Computed values

When Ca2ScAlSe5 [No. 36] is calculated with r2SCAN, the electric field gradient V_zz at Sc is 0.53 ×10²¹ V/m², the electric field gradient asymmetry η at the scandium nucleus is 0.70, the Sc quadrupolar coupling magnitude is 2.80 MHz, the highest ν_NQR(Sc) is 0.568 MHz, the electric field gradient V_zz at Al is -1.47 ×10²¹ V/m² and the electric field gradient asymmetry η at the aluminum nucleus is 0.66.
We ran r2SCAN on ScZr8 [No. 139] and found that its electric field gradient V_zz at Sc is 0.24 ×10²¹ V/m², its electric field gradient asymmetry η at the scandium nucleus is 0.00, its Sc quadrupolar coupling magnitude is 1.25 MHz and its highest ν_NQR(Sc) is 0.269 MHz.
When Ti2PdPtZn4 [No. 115] is calculated with r2SCAN, the electric field gradient V_zz at Ti is -0.88 ×10²¹ V/m², the electric field gradient asymmetry η at the titanium nucleus is 0.77, the Ti quadrupolar coupling magnitude is 5.27 MHz, the highest ν_NQR(Ti) is 1.06 MHz and the electric field gradient V_zz at Pd is -0.01 ×10²¹ V/m².
We ran r2SCAN+rVV10 on K2Th2S5 [No. 64] and found that its electric field gradient V_zz at K is -2.06 ×10²¹ V/m², its electric field gradient asymmetry η at the potassium nucleus is 0.72, its K quadrupolar coupling magnitude is 3.01 MHz, its highest ν_NQR(K) is 1.63 MHz, its electric field gradient V_zz at Th is -6.76 ×10²¹ V/m² and its electric field gradient asymmetry η at the thorium nucleus is 0.14.
We ran r2SCAN on Ba2Ga3Al4Ge [No. 115] and found that its electric field gradient V_zz at Ba is 3.10 ×10²¹ V/m², its electric field gradient asymmetry η at the barium nucleus is 0.56, its Ba quadrupolar coupling magnitude is 17.7 MHz, its highest ν_NQR(Ba) is 9.29 MHz, its electric field gradient V_zz at Ge is -10.5 ×10²¹ V/m² and its electric field gradient asymmetry η at the germanium nucleus is 0.00.
When LaZn5Ga7 [No. 44] is calculated with r2SCAN, the electric field gradient V_zz at La is 1.12 ×10²¹ V/m², the electric field gradient asymmetry η at the lanthanum nucleus is 0.21, the La quadrupolar coupling magnitude is 5.56 MHz and the highest ν_NQR(La) is 1.19 MHz.
We ran r2SCAN+rVV10 on CrTaTe4 [No. 12] and found that its electric field gradient V_zz at Cr is 2.16 ×10²¹ V/m², its electric field gradient asymmetry η at the chromium nucleus is 0.91, its Cr quadrupolar coupling magnitude is 7.83 MHz, its highest ν_NQR(Cr) is 4.42 MHz, its electric field gradient V_zz at Ta is -15.5 ×10²¹ V/m² and its electric field gradient asymmetry η at the tantalum nucleus is 0.64.
When PbAlBrCl4 [No. 12] is calculated with r2SCAN+rVV10, the electric field gradient V_zz at Pb is 25.0 ×10²¹ V/m², the electric field gradient asymmetry η at the lead nucleus is 0.70, the electric field gradient V_zz at Al is -0.76 ×10²¹ V/m², the electric field gradient asymmetry η at the aluminum nucleus is 0.38, the Al quadrupolar coupling magnitude is 2.71 MHz and the highest ν_NQR(Al) is 0.791 MHz.